Simulation summary

Formula	Functional	Remark	RI at 1550 nm
amorphous Sb40In12Te27Se21	r²SCAN with HSE06's shift	a learned potential made the glass	4.683
amorphous Ge15As9Se69S7 (at.%)	r²SCAN with HSE06's shift	a learned potential made the glass	2.524
amorphous Ge23As27Te36Se14 (at.%)	r²SCAN with HSE06's shift	a learned potential made the glass	3.870
amorphous Ge13As15Se72 (at.%)	r²SCAN with HSE06's shift	a learned potential made the glass	2.556
amorphous Sb15Ge13Se72	r²SCAN with HSE06's shift	a learned potential made the glass	2.805
amorphous Ge26Te56Se18 (at.%)	r²SCAN with HSE06's shift	a learned potential made the glass	3.913
amorphous Ga17In6Te77 (at.%)	r²SCAN with HSE06's shift	a learned potential made the glass	4.242
amorphous Ge28Ag9Te63	r²SCAN with HSE06's shift	a learned potential made the glass	4.831